| Formula | Functional | Remark | Result |
|---|---|---|---|
| hexagonal InN(0001)A deposited on orthorhombic ThS2(001) | r²SCAN+rVV10 | - | separation work 1.59 J/m^2; d_min (film–substrate) 1.78 Å; potential step due to the interface dipole 0.16 eV |
| Pm-3m Ca3SnO(100) on Fm-3m PbTe(100), fit 2 | r²SCAN+rVV10 | - | separation work 0.854 J/m^2; d_min (film–substrate) 2.62 Å; potential step due to the interface dipole -1.29 eV |
| zinc-blende ZnTe(100) deposited on orthorhombic BaTiO3(100) | r²SCAN+rVV10 | - | separation work 0.645 J/m^2; d_min (film–substrate) 2.06 Å; potential step due to the interface dipole 0.933 eV |
| tetragonal La2Pd2O5(110) deposited on perovskite YScO3(110) | r²SCAN+rVV10 | - | separation work 1.97 J/m^2; d_min (film–substrate) 2.19 Å; potential step due to the interface dipole -1.53 eV |
| fcc Pt(111) deposited on trigonal GaAsO4(0001), coincidence cell 2 | r²SCAN+rVV10 | this method failed a lab check: work of separation | separation work 1.28 J/m^2 |
| hexagonal ScB2(10-11) deposited on β-Zr2N2S(0001) | r²SCAN+rVV10 | this method failed a lab check: work of separation | separation work 2.33 J/m^2 |
| P63/mmc Pt2B(0001) on Fm-3m Pt(111), fit 2 | r²SCAN+rVV10 | - | separation work 3.96 J/m^2; d_min (film–substrate) 2.58 Å; ΔΦ (film relative to the substrate) -0.415 eV |
| tetragonal TiAl3(001) deposited on cubic ScAs(100), coincidence cell 2 | r²SCAN+rVV10 | - | separation work 2.13 J/m^2; d_min (film–substrate) 2.51 Å; ΔΦ (film relative to the substrate) -0.0293 eV |